SrRuGa₃ (space group C2/m) by DFT-r2SCAN -> energy above hull 10 meV/atom, cohesive energy 3.81 eV/atom, states at Fermi level 0.07 per eV per atom, unenhanced Sommerfeld coefficient 0.85 mJ/(mol K²), density 6.54 g/cm³
ordered TiGe₀.₂₅Si₁.₇₅ (space group I2₁2₁2₁) by DFT-r2SCAN -> energy above hull 45 meV/atom, cohesive energy 5.11 eV/atom, states at Fermi level 0.36 per eV per atom, unenhanced Sommerfeld coefficient 2.55 mJ/(mol K²), density 4.49 g/cm³
Hf₃Mo₂Au (space group P4/mmm) by DFT-r2SCAN -> energy above hull 70 meV/atom, cohesive energy 5.87 eV/atom, states at Fermi level 0.84 per eV per atom, unenhanced Sommerfeld coefficient 11.88 mJ/(mol K²), density 13.8 g/cm³, formation energy with spin-orbit coupling -0.258 eV/atom
LaYIn₂ (space group P4/mmm) by DFT-r2SCAN -> energy above hull 62 meV/atom, cohesive energy 3.80 eV/atom, states at Fermi level 0.51 per eV per atom, unenhanced Sommerfeld coefficient 4.84 mJ/(mol K²), density 6.57 g/cm³
NiAgAs (space group F-43m) by PBEsol+DMFT -> electronic heat capacity coefficient γ 5.523 mJ/(mol K²)
Cu₃SeBr₂ (space group Imm2) by r2SCAN, harmonic, at constant volume -> harmonic heat capacity at 298 K by r2SCAN 144.0 J/(mol K)
Eu₁₁Zn₆As₁₂ (space group C2/m) by r2SCAN+rVV10 -> energy above hull 0.0 meV/atom, cohesive energy 3.68 eV/atom, states at Fermi level 0.21 per eV per atom, unenhanced Sommerfeld coefficient 14.5 mJ/(mol K²), density 7.11 g/cm³
ScTi₂In₃ (space group Cmmm), in the ScZr₂In₃ lattice by PBEsol+DMFT -> electronic heat capacity coefficient γ 32.334 mJ/(mol K²)
Rb₃NiH₆ (space group Fm-3m) by PBEsol+DMFT -> electronic heat capacity coefficient γ 8.93 mJ/(mol K²)
Y₂AuZn₇ (space group P-4m2) by DFT-r2SCAN -> energy above hull 47 meV/atom, cohesive energy 2.60 eV/atom, states at Fermi level 0.51 per eV per atom, unenhanced Sommerfeld coefficient 11.9 mJ/(mol K²), density 7.67 g/cm³, formation energy with spin-orbit coupling -0.410 eV/atom
W3MoN4 (space group Fmm2) by PBEsol+DMFT -> electronic heat capacity coefficient γ 9.728 mJ/(mol K²)
Na₃Pu₂TaN₆ (space group C2/m) by DFT-r2SCAN -> energy above hull 10 meV/atom, cohesive energy 4.86 eV/atom, states at Fermi level 0.13 per eV per atom, unenhanced Sommerfeld coefficient 3.7 mJ/(mol K²), density 8.34 g/cm³, formation energy with spin-orbit coupling -1.043 eV/atom